DFT results

tetragonal MgCuO₂ (I4₁/amd), 300 K
functional: r²SCAN
κ_ph: 18 W/mK
κ_L (isotopically pure): 18 W/mK
κ_ph with boundary scattering for 100 nm grains: 10 W/mK
lattice heat diffusivity: 5.3 mm²/s
C_V per unit volume: 3.33 MJ/(m³ K)
heat-capacity-weighted relative anharmonic linewidth (% of phonon frequency): 1.2

orthorhombic ZrZnMgO₄ (Imma), 300 K
functional: r²SCAN
κ_ph: 10 W/mK
κ_L (isotopically pure): 10 W/mK
κ_ph with boundary scattering for 100 nm grains: 5.8 W/mK
lattice heat diffusivity: 3.8 mm²/s
C_V per unit volume: 2.73 MJ/(m³ K)
heat-capacity-weighted relative anharmonic linewidth (% of phonon frequency): 2.3

Ca2MnWO6 (R3), at 600 K
functional: r2SCAN+U
lattice contribution to the thermal conductivity parallel to a: 2.4 W/mK
lattice thermal conductivity κ_l in the b direction: 2.4 W/mK
LTC along the c-axis: 1.9 W/mK

tetragonal In₂GeTe (I-42d), 600 K
functional: r2SCAN+rVV10
κ_ph: 2.2 W/mK
κ_L (isotopically pure): 2.3 W/mK
κ_ph with boundary scattering for 100 nm grains: 1.5 W/mK
lattice heat diffusivity: 1.8 mm²/s
C_V per unit volume: 1.27 MJ/(m³ K)
heat-capacity-weighted relative anharmonic linewidth (% of phonon frequency): 2.8

pyrite-type CdS₂, 300 K
functional: r²SCAN
κ_ph: 2.8 W/mK
κ_L (isotopically pure): 2.9 W/mK
κ_ph with boundary scattering for 100 nm grains: 1.8 W/mK
lattice heat diffusivity: 1.6 mm²/s
C_V per unit volume: 1.77 MJ/(m³ K)
heat-capacity-weighted relative anharmonic linewidth (% of phonon frequency): 4.6

tetragonal vanadium antimonate (VSbO₄) (I4₁md), 300 K
functional: r²SCAN
κ_ph: 31 W/mK
κ_L (isotopically pure): 31 W/mK
κ_ph with boundary scattering for 100 nm grains: 15 W/mK
lattice heat diffusivity: 11 mm²/s
C_V per unit volume: 2.74 MJ/(m³ K)
heat-capacity-weighted relative anharmonic linewidth (% of phonon frequency): 0.72

tetragonal Sn₂CdMgP₄ (I-4), 300 K
functional: r2SCAN+rVV10
lattice contribution to the thermal conductivity parallel to a: 14 W/mK
lattice thermal conductivity κ_l in the b direction: 14 W/mK
LTC along the c-axis: 14 W/mK

zircon-type holmium orthovanadate, 600 K
functional: r²SCAN
lattice contribution to the thermal conductivity parallel to a: 3.8 W/mK
lattice thermal conductivity κ_l in the b direction: 3.8 W/mK
LTC along the c-axis: 4.8 W/mK

NaP4N7 (C2/c), at 600 K
functional: r²SCAN
κ_ph: 9.1 W/mK
κ_L (isotopically pure): 9.2 W/mK
κ_ph with boundary scattering for 100 nm grains: 6.5 W/mK
lattice heat diffusivity: 3.0 mm²/s
C_V per unit volume: 3.09 MJ/(m³ K)
heat-capacity-weighted relative anharmonic linewidth (% of phonon frequency): 1.9

Cu2Cr3TiS8 (R-3m), at 600 K
functional: r²SCAN
remark: metallic, and in good metals electrons carry most of the heat; the lattice part leaves out scattering by electrons, so may be too high
lattice contribution to the thermal conductivity parallel to a: 4.6 W/mK
lattice thermal conductivity κ_l in the b direction: 4.6 W/mK
LTC along the c-axis: 3.9 W/mK

CoCO3 (R-3c), at 300 K
functional: r2SCAN+U
κ_ph: 10 W/mK
κ_L (isotopically pure): 10 W/mK
κ_ph with boundary scattering for 100 nm grains: 7.7 W/mK
lattice heat diffusivity: 3.8 mm²/s
C_V per unit volume: 2.72 MJ/(m³ K)
heat-capacity-weighted relative anharmonic linewidth (% of phonon frequency): 1.2

tetragonal Au₂CaO₄ (I4₁/a), 300 K
functional: r²SCAN
lattice contribution to the thermal conductivity parallel to a: 11 W/mK
lattice thermal conductivity κ_l in the b direction: 11 W/mK
LTC along the c-axis: 12 W/mK

cubic Cr₂MgSe₄ (Fd-3m), 600 K
functional: r²SCAN
κ_ph: 6.2 W/mK
κ_L (isotopically pure): 6.3 W/mK
κ_ph with boundary scattering for 100 nm grains: 3.5 W/mK
lattice heat diffusivity: 3.3 mm²/s
C_V per unit volume: 1.85 MJ/(m³ K)
heat-capacity-weighted relative anharmonic linewidth (% of phonon frequency): 1.3

alpha-cobalt(II) sulfate, 600 K
functional: r2SCAN+U
lattice contribution to the thermal conductivity parallel to a: 4.0 W/mK
lattice thermal conductivity κ_l in the b direction: 2.9 W/mK
LTC along the c-axis: 2.9 W/mK

orthorhombic Al₂Ca₃As₄ (Pnnm), 600 K
functional: r²SCAN
κ_ph: 2.0 W/mK
κ_L (isotopically pure): 2.0 W/mK
κ_ph with boundary scattering for 100 nm grains: 1.7 W/mK
lattice heat diffusivity: 1.2 mm²/s
C_V per unit volume: 1.68 MJ/(m³ K)
heat-capacity-weighted relative anharmonic linewidth (% of phonon frequency): 2.7

tetragonal CrSrF₄ (I4/mcm), 600 K
functional: r2SCAN+U
lattice contribution to the thermal conductivity parallel to a: 1.9 W/mK
lattice thermal conductivity κ_l in the b direction: 1.9 W/mK
LTC along the c-axis: 2.1 W/mK

trigonal Sr₂BaTe₃ (P-3m1), 600 K
functional: r2SCAN+rVV10
lattice contribution to the thermal conductivity parallel to a: 3.1 W/mK
lattice thermal conductivity κ_l in the b direction: 3.1 W/mK
LTC along the c-axis: 3.1 W/mK

tetragonal cesium tetrafluoromanganate(II) (Cs₂MnF₄) (I4/mmm), 300 K
functional: r2SCAN+U
lattice contribution to the thermal conductivity parallel to a: 2.0 W/mK
lattice thermal conductivity κ_l in the b direction: 2.0 W/mK
LTC along the c-axis: 1.1 W/mK

Ca2Bi (I4/mmm), at 300 K
functional: r2SCAN+rVV10
κ_ph: 2.9 W/mK
κ_L (isotopically pure): 3.0 W/mK
κ_ph with boundary scattering for 100 nm grains: 1.9 W/mK
lattice heat diffusivity: 2.4 mm²/s
C_V per unit volume: 1.23 MJ/(m³ K)
heat-capacity-weighted relative anharmonic linewidth (% of phonon frequency): 2.2

orthorhombic Sr₅As₂OSe (Cmc2₁), 600 K
functional: r2SCAN+rVV10
κ_ph: 0.78 W/mK
κ_L (isotopically pure): 0.78 W/mK
κ_ph with boundary scattering for 100 nm grains: 0.71 W/mK
lattice heat diffusivity: 0.54 mm²/s
C_V per unit volume: 1.44 MJ/(m³ K)
heat-capacity-weighted relative anharmonic linewidth (% of phonon frequency): 5.2

rhombohedral ordered GeTe₀.₇₅Se₀.₂₅ (R3m), 300 K
functional: r2SCAN+rVV10
lattice contribution to the thermal conductivity parallel to a: 2.5 W/mK
lattice thermal conductivity κ_l in the b direction: 2.5 W/mK
LTC along the c-axis: 2.0 W/mK

Zn2InGaO5 (P63/mmc), at 600 K
functional: r²SCAN
κ_ph: 10 W/mK
κ_L (isotopically pure): 10 W/mK
κ_ph with boundary scattering for 100 nm grains: 6.4 W/mK
lattice heat diffusivity: 3.1 mm²/s
C_V per unit volume: 3.30 MJ/(m³ K)
heat-capacity-weighted relative anharmonic linewidth (% of phonon frequency): 3.0

monoclinic YBa₂S₃ (C2/m), 300 K
functional: r2SCAN+rVV10
remark: metallic, and in good metals electrons carry most of the heat; the lattice part leaves out scattering by electrons, so may be too high
lattice contribution to the thermal conductivity parallel to a: 6.5 W/mK
lattice thermal conductivity κ_l in the b direction: 5.9 W/mK
LTC along the c-axis: 6.0 W/mK

tetragonal magnesium indium sulfide (MgIn₂S₄) (I-42m), 600 K
functional: r2SCAN+rVV10
κ_ph: 3.6 W/mK
κ_L (isotopically pure): 3.6 W/mK
κ_ph with boundary scattering for 100 nm grains: 2.4 W/mK
lattice heat diffusivity: 2.2 mm²/s
C_V per unit volume: 1.62 MJ/(m³ K)
heat-capacity-weighted relative anharmonic linewidth (% of phonon frequency): 3.1

triclinic V₂ZnTe₂O₁₀ (P-1), 300 K
functional: r²SCAN
κ_ph: 2.8 W/mK
κ_L (isotopically pure): 2.8 W/mK
κ_ph with boundary scattering for 100 nm grains: 2.3 W/mK
lattice heat diffusivity: 1.1 mm²/s
C_V per unit volume: 2.58 MJ/(m³ K)
heat-capacity-weighted relative anharmonic linewidth (% of phonon frequency): 3.0

alpha-GaO(OH) (Pnma), at 600 K
functional: r²SCAN
lattice contribution to the thermal conductivity parallel to a: 4.1 W/mK
lattice thermal conductivity κ_l in the b direction: 8.0 W/mK
LTC along the c-axis: 4.7 W/mK

La2Te4O11 (C2/c), at 600 K
functional: r²SCAN
κ_ph: 1.0 W/mK
κ_L (isotopically pure): 1.0 W/mK
κ_ph with boundary scattering for 100 nm grains: 0.98 W/mK
lattice heat diffusivity: 0.44 mm²/s
C_V per unit volume: 2.41 MJ/(m³ K)
heat-capacity-weighted relative anharmonic linewidth (% of phonon frequency): 7.3

B-niobium(V) oxide, 600 K
functional: r²SCAN
κ_ph: 3.8 W/mK
κ_L (isotopically pure): 3.8 W/mK
κ_ph with boundary scattering for 100 nm grains: 3.3 W/mK
lattice heat diffusivity: 1.2 mm²/s
C_V per unit volume: 3.14 MJ/(m³ K)
heat-capacity-weighted relative anharmonic linewidth (% of phonon frequency): 4.8

β′-Mg₉Si₅, 300 K
functional: r²SCAN
lattice contribution to the thermal conductivity parallel to a: 2.5 W/mK
lattice thermal conductivity κ_l in the b direction: 2.5 W/mK
LTC along the c-axis: 2.6 W/mK

monoclinic CrBaTeO₆ (C2), 600 K
functional: r²SCAN
lattice contribution to the thermal conductivity parallel to a: 2.2 W/mK
lattice thermal conductivity κ_l in the b direction: 2.2 W/mK
LTC along the c-axis: 1.2 W/mK

monoclinic Sc₅RbTe₈ (C2/m), 300 K
functional: r2SCAN+rVV10
lattice contribution to the thermal conductivity parallel to a: 0.77 W/mK
lattice thermal conductivity κ_l in the b direction: 1.7 W/mK
LTC along the c-axis: 0.65 W/mK

orthorhombic SnMn₂PbO₈ (Cmmm), 300 K
functional: r2SCAN+U
lattice contribution to the thermal conductivity parallel to a: 19 W/mK
lattice thermal conductivity κ_l in the b direction: 13 W/mK
LTC along the c-axis: 26 W/mK